Computed values

crystal & symmetry & theory & remark & result \\
\hline
tetragonal CdZnSe2 & P-4m2, #115 & Stillinger-Weber (force field) & - & cell volume V 100.4 Å³; number of atoms in the cell 4 \\
monoclinic Ac2SbI3 & Pc, #7 & r2SCAN+D4 & - & cell volume V (Z = 2) 523.2 Å³ \\
tetragonal Ti4Nb3Al9 & P4/mmm, #123 & revTPSS & - & cell volume V (Z = 1) 256.7 Å³ \\
DyPd7Au4 & P-1 & r2SCAN meta-GGA & - & cell volume V (Z = 1) 197.5 Å³; volume per atom 16.46 Å³ \\
Zn3SSe2 & R3 & r2SCAN meta-GGA & - & cell volume V (hexagonal axes, 36 atoms) 779.3 Å³; volume per atom 21.65 Å³ \\
La2BiAlO6 & P4/mmm & r2SCAN meta-GGA & - & cell volume V (Z = 1) 141.1 Å³ \\
Hf3Zr & Cmmm & r2SCAN meta-GGA & - & cell volume V 181.3 Å³; number of formula units Z 2 \\
PdPtGe & P63mc & r2SCAN meta-GGA & - & cell volume V (Z = 2) 96.12 Å³ \\
trigonal InGaPSb & P3m1, #156 & DFT (PBE) & - & cell volume V (8 atoms) 225.7 Å³ \\
hexagonal YHfB4 & P6/mmm, #191 & OFR2 & - & cell volume V 65.04 Å³; number of atoms in the cell 6 \\
monoclinic Rb3AmP2S8 & P21, #4 & r2SCAN+rVV10 & - & cell volume V (28 atoms) 739.2 Å³; volume per atom 26.40 Å³ \\
tetragonal K2FeF5 & P4/mmm, #123 & r2SCAN meta-GGA & - & cell volume V 136.4 Å³; number of formula units Z 1 \\
orthorhombic GaAlSiO5 & Pnma, #62 & r2SCAN meta-GGA & - & cell volume V 342.4 Å³; number of formula units Z 4 \\
tetragonal KNaS & P4/nmm, #129 & AM05 & - & cell volume V (Z = 2) 156.4 Å³ \\
B2 YZn & Pm-3m, #221 & PET-MAD-S 1.6 (machine-learned potential) & - & cell volume V 45.43 Å³; number of formula units Z 1 \\
monoclinic La5Ag & Cm, #8 & r2SCAN meta-GGA & - & cell volume V (12 atoms) 419.6 Å³; volume per atom 34.97 Å³ \\
half-Heusler TiIrSb & - & r2SCAN meta-GGA & - & cell volume V 231.4 Å³; number of formula units Z 4; volume per atom 19.28 Å³ \\
trigonal MgZn2Cd3O6 & P3m1, #156 & DFT (PBE) & - & cell volume V 173.9 Å³; number of atoms in the cell 12 \\
monoclinic P4O8 & C2/c, #15 & PBE+D3 & - & cell volume V 671.0 Å³; number of formula units Z 4 \\
Nowotny–Juza LiZnP & - & DFT (PBE) & - & cell volume V 193.6 Å³; number of formula units Z 4 \\
cubic TaRu2Be & Fm-3m, #225 & r2SCAN meta-GGA & - & cell volume V 216.3 Å³; number of formula units Z 4 \\
Rb2CuVS4 & Fddd & vdW-DF3-opt2 & - & cell volume V (Z = 8) 1642 Å³ \\
trigonal Zn4S3Se & P3m1, #156 & DFT (PBEsol) & - & cell volume V (8 atoms) 160.1 Å³ \\
trigonal Zr10AlGaSn6 & P-31m, #162 & DFT (PBEsol) & - & cell volume V 375.6 Å³; number of formula units Z 1 \\
perovskite LuGaO3 & - & r2SCAN meta-GGA & - & cell volume V 215.0 Å³; number of formula units Z 4 \\
Tl2InTiBr6 & P-1 & r2SCAN+U+rVV10 & - & cell volume V 326.6 Å³; number of formula units Z 1 \\
beta-SeCl4 & - & HSE06 hybrid DFT & it relaxed far from the starting structure & cell volume V (Z = 16) 2881 Å³ \\
hexagonal Co9NiIr2 & P-62m, #189 & r2SCAN meta-GGA & - & cell volume V 137.4 Å³; number of atoms in the cell 12; volume per atom 11.45 Å³ \\
Sr4VMoO8 & C2/m & r2SCAN+U & - & cell volume V (28 atoms) 385.8 Å³; volume per atom 13.78 Å³ \\
Co8RhPt & P4/m & DFT (PBEsol) & - & cell volume V 113.4 Å³; number of formula units Z 1 \\
tetragonal Zr4Ti4Ag3Hg & I4mm, #107 & r2SCAN meta-GGA & - & cell volume V (24 atoms) 465.3 Å³ \\
Mo3ReS6Te2 & Imm2 & rev-vdW-DF2 & - & cell volume V (24 atoms) 468.8 Å³ \\